Computed values

We ran r²SCAN on Hf<sub>4</sub>NbC<sub>4</sub> (space group I4/m) and found that its elastic constant (C11) is 419 GPa, its elastic constant (C12) is 83.6 GPa, its elastic constant (C13) is 126 GPa, its elastic constant (C33) is 408 GPa, its elastic constant (C44) is 124 GPa and its elastic constant (C66) is 166 GPa.
We ran r²SCAN+U on SrLaMnNbO<sub>6</sub> (space group Pc) and found that its elastic constant (C46) is -0.2 GPa.
We ran r²SCAN on Lu<sub>3</sub>Y<sub>13</sub>O<sub>24</sub> (space group C2) and found that its elastic constant (C46) is -0.4 GPa.
We ran r²SCAN on IrAu<sub>2</sub>Sn<sub>4</sub> (space group C2/m) and found that its elastic constant (C46) is 24.7 GPa.